{"formula": "Al4Cu3Ni", "sg": "Pmmm, no. 47", "xc": "PBEsol", "cell volume (8 atoms) [Å³]": 100.5}
{"formula": "CuCo3", "sg": "Pm-3m, no. 221", "xc": "MEAM (force field)", "cell volume (Z = 1) [Å³]": 45.54}
{"formula": "GeSi2C2Sn", "sg": "I-4m2, no. 119", "xc": "r2SCAN", "cell volume [Å³]": 185.3, "number of formula units Z": 2}
{"formula": "Zr2AsN", "sg": "P4/mmm, no. 123", "xc": "PBEsol", "cell volume [Å³]": 64.22, "number of atoms in the cell": 4}
{"formula": "Pd7Np", "sg": "Fm-3m, no. 225", "xc": "PBEsol", "cell volume (Z = 4) [Å³]": 498.6}
{"formula": "NiUP2", "sg": "P4/nmm, no. 129", "xc": "PBEsol", "cell volume (Z = 2) [Å³]": 122.3, "volume per atom [Å³]": 15.29}
{"formula": "NbTa2Sb", "sg": "Ama2, no. 40", "xc": "SevenNet-0 (machine-learned potential)", "cell volume [Å³]": 298.2, "number of formula units Z": 4}
{"formula": "Zn3Cs2GeAs4", "sg": "C222, no. 21", "xc": "PET-OMat-S (machine-learned potential)", "cell volume (20 atoms) [Å³]": 542.4}
{"formula": "Pb2ZrSnO6", "sg": "Amm2", "xc": "MACE-MPA-0+D3(BJ) (machine-learned potential)", "cell volume (Z = 2) [Å³]": 288.9}
{"formula": "NbRuIrCo", "sg": "Pmmm", "xc": "mBEEF", "cell volume (4 atoms) [Å³]": 53.69}
{"formula": "AgCo", "sg": "P-6m2", "xc": "EAM (force field)", "cell volume (Z = 1) [Å³]": 28.56, "volume per atom [Å³]": 14.28}
{"formula": "Ag2B2S2TeSe", "sg": "C2, no. 5", "xc": "r²SCAN+SOC", "cell volume [Å³]": 296.4, "number of atoms in the cell": 16}
{"formula": "Sn4RhMn", "sg": "I422, no. 97", "xc": "r2SCAN", "cell volume (12 atoms) [Å³]": 242.2, "volume per atom [Å³]": 20.18}
{"formula": "K3RbCs4F8", "sg": "R-3m, no. 166", "xc": "r2SCAN", "cell volume (hexagonal axes) [Å³]": 1116, "number of formula units Z": 3}
{"formula": "Bi8Ni3Tb4", "sg": "P-4m2, no. 115", "xc": "PBE", "cell volume (Z = 1) [Å³]": 387.8}
{"formula": "NiZn2O4", "sg": "P4_122, no. 91", "xc": "r²SCAN+U", "cell volume [Å³]": 280.3, "number of formula units Z": 4, "volume per atom [Å³]": 10.01}
{"formula": "SnInSc6C2", "sg": "Fm-3m, no. 225", "xc": "PBE", "cell volume [Å³]": 750.8, "number of formula units Z": 4}
{"formula": "PdHfMg", "sg": "P4/nmm, no. 129", "xc": "r2SCAN", "cell volume (6 atoms) [Å³]": 110.6}
{"formula": "IrTl2Cs2O4", "sg": "C2/m, no. 12", "xc": "r²SCAN+rVV10", "cell volume (Z = 2) [Å³]": 403.7, "volume per atom [Å³]": 22.43}
{"formula": "NbRuO4", "sg": "P2_1/c, no. 14", "xc": "r2SCAN", "cell volume (24 atoms) [Å³]": 262.1}
{"formula": "VW2HfO8", "sg": "Pmm2, no. 25", "xc": "PBEsol", "remark": "doubtful", "cell volume (12 atoms) [Å³]": 209.9}
{"formula": "ZnCd2SnO4", "sg": "P3m1, no. 156", "xc": "PET-OMat-S (machine-learned potential)", "cell volume [Å³]": 132.2, "number of atoms in the cell": 8}
{"formula": "Ga2ZnY9", "sg": "Cmmm, no. 65", "xc": "SevenNet-0 (machine-learned potential)", "cell volume (24 atoms) [Å³]": 675.8, "volume per atom [Å³]": 28.16}
{"formula": "PtTe4", "sg": "P4/nbm, no. 125", "xc": "r²SCAN+D4", "cell volume (10 atoms) [Å³]": 279.2}